CuUSn2S5 (space group Cmc21) by r²SCAN+rVV10 => Bader volume averaged over Cu sites 13.5 Å³, Bader volume averaged over U sites 18.2 Å³, Bader volume averaged over Sn sites 24.0 Å³, Bader volume averaged over S sites 26.2 Å³
orthorhombic Sr-Ag-In compound SrAg2In5 (space group Immm, orthorhombic) by r2SCAN => Bader volume averaged over Sr sites 22.1 Å³, Bader volume averaged over Ag sites 24.6 Å³, Bader volume averaged over In sites 26.0 Å³
monoclinic Mg-Rh-Ga compound Mg3RhGa3 (space group C2/m, monoclinic) by r2SCAN => Bader volume averaged over Mg sites 6.9 Å³, Bader volume averaged over Rh sites 27.4 Å³, Bader volume averaged over Ga sites 26.5 Å³
PdC10N2H8Cl4 (space group P-1) by r²SCAN+rVV10 => Bader volume averaged over N sites 11.6 Å³, Bader volume averaged over H sites 5.8 Å³, Bader volume averaged over Pd sites 17.3 Å³, Bader volume averaged over C sites 10.1 Å³, Bader volume averaged over Cl sites 30.8 Å³
Rb4NaTl3Br8 (space group R-3m) by r²SCAN+rVV10 => Bader volume averaged over Rb sites 29.2 Å³, Bader volume averaged over Na sites 11.1 Å³, Bader volume averaged over Tl sites 33.2 Å³, Bader volume averaged over Br sites 44.8 Å³
rhombohedral calcium tantalum arsenide CaTaAs2 (space group R-3m, rhombohedral) by r2SCAN => Bader volume averaged over Ca sites 13.3 Å³, Bader volume averaged over Ta sites 15.3 Å³, Bader volume averaged over As sites 27.9 Å³
orthorhombic ScPoI (space group Pmmn, orthorhombic) by r²SCAN+rVV10 => Bader volume averaged over Sc sites 12.1 Å³, Bader volume averaged over Po sites 45.0 Å³, Bader volume averaged over I sites 47.3 Å³
tetragonal Co-Zn compound CoZn8 (space group I4/mmm, tetragonal) by r2SCAN => Bader volume averaged over Co sites 13.2 Å³, Bader volume averaged over Zn sites 13.4 Å³
olivine-type Ca2SiSe4 by r²SCAN+rVV10 => Bader volume averaged over Ca sites 14.2 Å³, Bader volume averaged over Si sites 8.4 Å³, Bader volume averaged over Se sites 39.5 Å³
hexagonal Sc-Ir-Ga compound Sc2IrGa3 (space group P6_3/mmc, hexagonal) by r2SCAN => Bader volume averaged over Sc sites 11.8 Å³, Bader volume averaged over Ir sites 25.2 Å³, Bader volume averaged over Ga sites 16.9 Å³
orthorhombic Ba-Rh-Zn compound BaRh2Zn3 (space group Cmcm, orthorhombic) by r2SCAN => Bader volume averaged over Ba sites 26.5 Å³, Bader volume averaged over Rh sites 20.9 Å³, Bader volume averaged over Zn sites 15.9 Å³
tetragonal Ca-Ti-Ir compound CaTiIr2 (space group P4/mmm, tetragonal) by r2SCAN => Bader volume averaged over Ca sites 12.2 Å³, Bader volume averaged over Ti sites 8.5 Å³, Bader volume averaged over Ir sites 23.8 Å³